First-principles data

Compound & Symmetry & Case & Method & Remark & Result \\
\hline
AlN & R3m & As substituting for N (site 2 of 5), 1 in 35 & DFT (LDA) & doubtful: it includes the strain energy of another functional's geometry & substitution energy 6.11 eV \\
strontium magnesium rhodium oxide (Sr4MgRh3O12) & Im-3m & - & DFT (r2SCAN) & - & mean Bader basin volume (Sr) 15.9 Å³; mean Bader basin volume (Mg) 4.3 Å³; mean Bader basin volume (Rh) 9.8 Å³; mean Bader basin volume (O) 12.2 Å³ \\
iron aluminum germanide (Fe4Al3Ge) & P4/mmm & (100) surface plane, terminated by a half layer of Fe, with Al3Ge beneath & DFT (r2SCAN) & - & moment within spheres of topmost atoms (Fe) 2.92 μB \\
La-In compound La4In & I4/m & - & DFT (r2SCAN) & - & volume 33.2 Å³ per atom \\
Ag2TiTeO6 & R3 & - & DFT (r2SCAN) & - & field gradient Vzz (Ti) 2.25 ×10²¹ V/m²; field gradient's asymmetry (Ti) 0.00; quadrupole coupling size (Ti) 13.5 MHz; highest NQR line (Ti) 2.89 MHz; field gradient Vzz (Te) 1.71 ×10²¹ V/m²; field gradient's asymmetry (Te) 0.00 \\
potassium lithium actinium iodide (KLi2AcI6) & R3 & - & r²SCAN+rVV10 & - & volume 38.7 Å³ per atom \\
YbNiB4 & Pbam & - & DFT (r2SCAN) & - & energy of formation -0.52 eV per atom \\
NpBrClF & R3m & - & r²SCAN+rVV10 & - & mean electron mass 41.00 electron masses \\
vanadium cobalt nickel silicide (V3CoNi2Si3) & Amm2 & - & DFT (r2SCAN) & - & shear modulus 126 GPa; Young's modulus 310 GPa \\
Dy-Co-Cd compound Dy4CoCd & F-43m & double counting: fixed, bands: r2scan, kelvin: 600 & r²SCAN+DMFT at 600 K with a fixed double counting & 4f levels left out & magnetic ions' share of the states at the poorer edge of the gap by DMFT, taken as 0 if there is no gap or a wide band sets it 0.00 % \\
cesium copper plutonium selenide (CsCuPuSe3) & Cmcm & - & r²SCAN+rVV10 shifted to the HSE06 gap & - & refractive index at long wavelengths 2.83; electronic permittivity 8.02; birefringence at long wavelengths 0.828; birefringence at 589 nm 0.876; onset of direct absorption at 1 per μm 1.29 eV \\
CsK3Li4Ba2Ni2As4S4 & Pmmn & - & r²SCANh & - & calculated band gap 1.03 eV \\
Fe3Si (triiron silicide) & Fm-3m & iridium-for-silicon substitution, 1/8 substitution & DFT (r2SCAN) & - & substitution energy 0.72 eV \\
Mg-Zn-Al compound Mg2Zn3Al & R-3m & - & rVV10 & - & calculated band gap 0.00 eV \\
Hf-Co-Ga compound HfCo2Ga & Pm-3m & - & PET-OMat-S (machine-learned potential) & - & bulk modulus 149 GPa \\
Cd3(SH)S2Cl & C2/c & (001) surface & HSE06, as a correction to r²SCAN+rVV10 & about 1.0 eV less on a face of like energy & surface ionisation energy by HSE06 at the most stable face 7.73 eV; surface electron affinity by HSE06 4.96 eV \\
Sc-Ir-Ga compound Sc2IrGa8 & P4/mmm & - & DFT (r2SCAN) & - & colour CIELAB (L*) 83; colour CIELAB (a*) 0.00; colour CIELAB (b*) 1; colour CIELAB (C*) 1 \\
CoIrPt2Cu2 & C2/m & - & DFT (r2SCAN) & - & net moment 0.47 μB per atom \\
strontium zinc rhenium oxide (Sr4ZnRe2O12) & R-3m & - & DFT (r2SCAN) & - & energy above hull 7 meV/atom; cohesive energy 5.54 eV/atom; density 6.83 g/cm³; formation energy with spin-orbit coupling -2.486 eV/atom \\
KAuS2 & P4/mbm & - & r²SCAN+rVV10 & - & energy of formation -0.69 eV per atom \\
ordered Rb0.25K0.75O2 & I4/mmm & - & r²SCAN shifted to the HSE06 gap & - & refractive index at 589 nm (across c) 1.58; refractive index at 589 nm (along c) 1.61 \\
Ca2Pt4InGa3 & P-4m2 & - & DFT (r2SCAN) & - & quadrupole coupling size (In) 144 MHz; highest NQR line (In) 24.0 MHz \\
barium strontium ruthenium oxide (Ba2SrRuO6) & I4/m & - & DFT (r2SCAN) & - & net moment 0.20 μB per atom \\
cesium actinium sulfide (CsAcS2) & R3m & (11-20) surface plane, 4.4 Å thin film & mBEEF & doubtful: it includes the strain energy of another functional's geometry & surface energy 0.44 J/m² \\